| Formula | Symmetry | Case | Theory | Result |
|---|---|---|---|---|
| Mg3Sc4Ru | P4/mmm | - | PBEsol+DMFT | maximum PM-phase persistent d-shell moment 0.000 μ_B; max. instantaneous d moment 1.438 μ_B; ratio of the quasiparticle effective mass to the band mass 1.004 |
| Ta2CrB6 | P6/mmm | C substituting for B (site 1 of 2), 1 in 24 | PBEsol+DMFT | maximum PM-phase persistent d-shell moment 1.534 μ_B; max. instantaneous d moment 2.385 μ_B |
| AlMn2Ti | #123 | - | PBEsol+DMFT | maximum PM-phase persistent d-shell moment 1.332 μ_B; max. instantaneous d moment 2.292 μ_B; ratio of the quasiparticle effective mass to the band mass 2.709 |
| Fe3GaN4 | #215 | - | PBEsol+DMFT | maximum PM-phase persistent d-shell moment 0.582 μ_B; max. instantaneous d moment 1.995 μ_B; ratio of the quasiparticle effective mass to the band mass 1.643 |